| formula | space group | system | theory | remark | result |
|---|---|---|---|---|---|
| KNb8O14 | No. 55 | - | r²SCAN | - | DOS at the Fermi level 0.14 per eV per atom |
| CaLa3Rh | No. 221 | - | r²SCAN | - | shear modulus 11.4 GPa; E 31.1 GPa; Poisson's coefficient ν 0.36; mass per unit volume 4.98 g/cm^3; incompressibility K 37.3 GPa; universal anisotropy index A^U 0.00 |
| ZnAl2TeSe3 | No. 1 | hole carriers | r2SCAN + spin-orbit coupling | - | (PF/τ)_max (300 K) 17 ×10¹⁰ W/(m K² s); (PF/τ)_max (600 K) 35 ×10¹⁰ W/(m K² s); (PF/τ)_max (900 K) 46 ×10¹⁰ W/(m K² s) |
| Mg4Zr | No. 139 | - | r²SCAN | - | Zr 4d projected DOS at the Fermi level (states/eV per Zr atom) 1.36 |
| Cu6Al | No. 148 | - | r²SCAN | - | Cu 3d projected DOS at the Fermi level (states/eV per Cu atom) 0.11; Al 3p projected DOS at the Fermi level (states/eV per Al atom) 0.44 |
| WTiO4 | No. 109 | (001) biaxial strain, ε = +2.4% | r²SCAN | doubtful: the average over energy may be far from the value at the Fermi level itself, and can even change the other way | mean density of states in a window of roughly ±0.4 eV centred on EF 0.475 states/eV per atom |
| CsK5Sb2 | No. 156 | - | LDA | - | shear modulus (VRH average) 7.95 GPa; Young's modulus (Voigt–Reuss–Hill average) 20.60 GPa; elastic tensor component C11 30.68 GPa; elastic tensor component C12 14.30 GPa; elastic tensor component C13 6.61 GPa |
| Sc4GeC2S | No. 187 | - | r²SCAN | - | 450 nm reflectance 37 %; 550 nm reflectance 45 %; 633 nm reflectance 46 %; 650 nm reflectance 46 % |
| Ba4BiAsBr2 | No. 10 | - | r2SCAN+rVV10 | - | modulus of the arsenic nuclear quadrupole coupling e²Qq/h 25.8 MHz; highest nuclear quadrupole resonance frequency of arsenic 13.1 MHz |
| RhPtZnIn | No. 216 | - | r²SCAN | - | ε″ (interband, 3 eV) 13; ε″ (interband, 5 eV) 6.8 |
| BaMg2GaSi | No. 107 | - | r²SCAN | - | electrical resistivity along the a axis at room temperature 18 μΩ·cm; ρc(300 K) 38 μΩ·cm |
| Nb4AlGeC2 | No. 187 | - | PBEsol | - | bulk modulus B 193 GPa |